Computed values

| compound | symmetry | case | functional | remark | result |
|---|---|---|---|---|---|
| zincblende indium monophosphide | - | C_i, in the growth that favours it most | r2SCAN+rVV10 with HSE06 band edges | - | ΔE_f(q = +4) with the Fermi energy at the VBM 3.97 eV; ΔE_f(q = +3) with the Fermi energy at the VBM 4.07 eV; ΔE_f(q = +2) with the Fermi energy at the VBM 3.50 eV; ΔE_f(q = 0) with the Fermi energy at the VBM 4.56 eV; ΔE_f(q = -1) with the Fermi energy at the VBM 6.31 eV |
| Ba2B4Se13 | P2_1/c | F_Se, site 4e at 0.46 0.23 0.94, in the growth that favours it most | r2SCAN with HSE06 band edges | - | ΔE_f(q = +1) with the Fermi energy at the VBM 0.63 eV; ΔE_f(q = 0) with the Fermi energy at the VBM 1.09 eV; ΔE_f(q = -1) with the Fermi energy at the VBM 1.99 eV |
| Ti2La2SiO9 | C2/m | V_Si, in the growth that favours it most | r2SCAN with HSE06 band edges | - | ΔE_f(q = -3) with the Fermi energy at the VBM 11.47 eV; ΔE_f(q = -4) with the Fermi energy at the VBM 14.02 eV |
| AgTlTe | Pnma | V_Tl, in the growth that favours it most | r2SCAN+rVV10 with HSE06 band edges | - | ΔE_f(q = 0) with the Fermi energy at the VBM 0.70 eV; ΔE_f(q = -1) with the Fermi energy at the VBM 0.71 eV |
| Sr6SeS5 | C2/m | Se_i, in the growth that favours it most | r2SCAN+rVV10 with HSE06 band edges | further charges may be stable | ΔE_f(q = +2) with the Fermi energy at the VBM 1.18 eV |
| YScO3 (yttrium orthoscandate) | Ibca | O_i, in the growth that favours it most | r2SCAN with HSE06 band edges | further charges may be stable | ΔE_f(q = 0) with the Fermi energy at the VBM 1.76 eV; ΔE_f(q = -1) with the Fermi energy at the VBM 4.17 eV; ΔE_f(q = -2) with the Fermi energy at the VBM 5.99 eV |
| chalcopyrite magnesium germanium diphosphide | - | Li_Mg, in the growth that favours it most | r2SCAN with HSE06 band edges | further charges may be stable | ΔE_f(q = +2) with the Fermi energy at the VBM 2.41 eV; ΔE_f(q = +1) with the Fermi energy at the VBM 1.96 eV; ΔE_f(q = 0) with the Fermi energy at the VBM 1.65 eV; ΔE_f(q = -1) with the Fermi energy at the VBM 1.77 eV |
| A-type lanthanum sesquioxide | - | Ag_La, in the growth that favours it most | r2SCAN with HSE06 band edges | further charges may be stable | ΔE_f(q = +2) with the Fermi energy at the VBM -0.14 eV; ΔE_f(q = +1) with the Fermi energy at the VBM 1.55 eV; ΔE_f(q = 0) with the Fermi energy at the VBM 2.24 eV; ΔE_f(q = -1) with the Fermi energy at the VBM 4.15 eV; ΔE_f(q = -2) with the Fermi energy at the VBM 5.81 eV; ΔE_f(q = -3) with the Fermi energy at the VBM 10.82 eV |
| InMg2AgSe4 | I-42m | Li_Mg, in the growth that favours it most | r2SCAN+rVV10 with HSE06 band edges | further charges may be stable | ΔE_f(q = +1) with the Fermi energy at the VBM 1.47 eV; ΔE_f(q = 0) with the Fermi energy at the VBM 1.02 eV; ΔE_f(q = -1) with the Fermi energy at the VBM 1.51 eV |
| SbAs3Se6 | P21/m | Ni on As's site, site 2e at 0.59 0.25 0.63, in the growth that favours it most | r2SCAN+rVV10 with HSE06 band edges | - | ΔE_f(q = +1) with the Fermi energy at the VBM 0.68 eV; ΔE_f(q = 0) with the Fermi energy at the VBM 0.68 eV; ΔE_f(q = -1) with the Fermi energy at the VBM 0.85 eV; ΔE_f(q = -2) with the Fermi energy at the VBM 2.06 eV; ΔE_f(q = -3) with the Fermi energy at the VBM 2.71 eV |
| ordered Mg0.5Zn0.5Te | I-42d | Li_Mg, in the growth that favours it most | r2SCAN+rVV10 with HSE06 band edges | - | ΔE_f(q = +1) with the Fermi energy at the VBM 1.30 eV; ΔE_f(q = 0) with the Fermi energy at the VBM 1.22 eV; ΔE_f(q = -1) with the Fermi energy at the VBM 1.32 eV |
| ordered MgTe0.5Se0.5 | Cm | V_Se, site 2a at 0.93 0 0.29, in the growth that favours it most | r2SCAN+rVV10 with HSE06 band edges | further charges may be stable | ΔE_f(q = +2) with the Fermi energy at the VBM -1.22 eV; ΔE_f(q = +1) with the Fermi energy at the VBM 0.29 eV; ΔE_f(q = 0) with the Fermi energy at the VBM 1.61 eV; ΔE_f(q = -1) with the Fermi energy at the VBM 4.36 eV; ΔE_f(q = -2) with the Fermi energy at the VBM 7.81 eV |
| ZrCaGeO5 | P-1 | V_O, site 2i at 0.07 0.66 0.87, in the growth that favours it most | r2SCAN with HSE06 band edges | further charges may be stable | ΔE_f(q = +2) with the Fermi energy at the VBM -4.28 eV; ΔE_f(q = +1) with the Fermi energy at the VBM -0.99 eV; ΔE_f(q = 0) with the Fermi energy at the VBM 1.15 eV |
| InScTe3 | Cmc2_1 | Pm_In, in the growth that favours it most | r2SCAN+rVV10 with HSE06 band edges | - | ΔE_f(q = 0) with the Fermi energy at the VBM 1.09 eV |
| rutile SnO2 | P42/mnm | S on O's site, in the growth that favours it most | r2SCAN with HSE06 band edges | further charges may be stable | ΔE_f(q = +2) with the Fermi energy at the VBM 0.43 eV; ΔE_f(q = +1) with the Fermi energy at the VBM 1.27 eV; ΔE_f(q = 0) with the Fermi energy at the VBM 2.43 eV |
| Ba4SrO5 | I4/m | Li on Sr's site, in the growth that favours it most | r2SCAN with HSE06 band edges | - | ΔE_f(q = +1) with the Fermi energy at the VBM 0.98 eV; ΔE_f(q = -1) with the Fermi energy at the VBM 2.16 eV |
| SnB2O3F2 | P31m | N_O, in the growth that favours it most | r2SCAN+rVV10 with HSE06 band edges | further charges may be stable | ΔE_f(q = 0) with the Fermi energy at the VBM 2.33 eV; ΔE_f(q = -1) with the Fermi energy at the VBM 3.83 eV |
| Al3O3N | R-3m | C_N, in the growth that favours it most | r2SCAN with HSE06 band edges | - | ΔE_f(q = 0) with the Fermi energy at the VBM 2.45 eV; ΔE_f(q = -1) with the Fermi energy at the VBM 5.33 eV |
| monoclinic diarsenic tritelluride | - | Te_As, site 4i at 0.12 0 0.44, in the growth that favours it most | r2SCAN+rVV10 with HSE06 band edges | further charges may be stable | ΔE_f(q = -1) with the Fermi energy at the VBM 1.49 eV |
| K2ZrGe2O7 | C2/c | O vacancy, site 4e at 0 0.14 0.25, in the growth that favours it most | r2SCAN with HSE06 band edges | further charges may be stable | ΔE_f(q = +2) with the Fermi energy at the VBM -4.93 eV; ΔE_f(q = 0) with the Fermi energy at the VBM 0.52 eV |
| Hg2MgSe3 | Imm2 | Hg_Mg, in the growth that favours it most | r2SCAN+rVV10 with HSE06 band edges | - | ΔE_f(q = 0) with the Fermi energy at the VBM 0.00 eV |
| dolomite-type BaTi(BO3)2 | R-3 | Sm on Ba's site, in the growth that favours it most | r2SCAN with HSE06 band edges | further charges may be stable; The perfect crystal gains by a distortion that a defect or a carrier set off in another calculation, so it is probably unstable at 0 K, and these numbers are for the undistorted form | ΔE_f(q = +1) with the Fermi energy at the VBM -2.35 eV |
| Be2Si2AsP3 | C2 | C_As, in the growth that favours it most | r2SCAN with HSE06 band edges | - | ΔE_f(q = 0) with the Fermi energy at the VBM 2.47 eV; ΔE_f(q = -1) with the Fermi energy at the VBM 2.53 eV |
| ordered GeSe0.25S0.75 | P-1 | S_Se, in the growth that favours it most | r2SCAN+rVV10 with HSE06 band edges | - | ΔE_f(q = 0) with the Fermi energy at the VBM -0.04 eV |